Simulation summary

r²SCAN+rVV10 run on K2BaCdAs2 (space group Pmc21) finished: enthalpy of formation = -0.81 eV per atom
r2SCAN meta-GGA run on BiP2S3Y6 (space group No. 12) finished: average Bader volume of Y = 15.7 Å3, average Bader volume of Bi = 38.4 Å3, average Bader volume of P = 31.1 Å3, average Bader volume of S = 29.1 Å3